* Mg4RuIrGe2 (P-6m2): PBEsol + spin-orbit coupling ω$_{p}$ 4.7 eV, rms electron speed at E$_{F}$ 0.50 ×10⁶ m/s, ħω_ln 13 meV, ħω̄_2 18 meV, λ⟨ω²⟩ 180 meV², phonon energy ħω where cumulative λ(ω) reaches λ/2 11 meV
* ZnIn$_{2}$SiN$_{4}$ (I$\bar{4}$2m): MACE-MPA-0+D3(BJ) (machine-learned potential) lowest q = 0 optical phonon frequency ν$_{opt}$ (minus sign if imaginary) 133.7 cm⁻¹